Calculations on ZnIn₂GeP₄ [I4̄2m] (carriers: electrons) with PBEsol, with the gap widened to HSE06's yield a high-frequency dielectric constant with the band gap corrected to the HSE06 value of 9.8 and a static dielectric constant with the band gap corrected to the HSE06 value of 12.4.
With PBEsol, with the gap widened to HSE06's, we obtain for AlSiCN [P3m1] (carriers: electrons) a high-frequency dielectric constant with the band gap corrected to the HSE06 value of 5.2 and a static dielectric constant with the band gap corrected to the HSE06 value of 9.2.